Calculated properties

Compound; Space group; System; Functional; Remark; Direction-averaged hole mass mh (harmonic mean) [m0]
Ba2AlTaO6; Fm-3m; -; mBJ; doubtful; 1.380
Al5Ga3PAs7; Pm; [001] axis strained uniaxially by +1.6%; HLE17; -; 0.235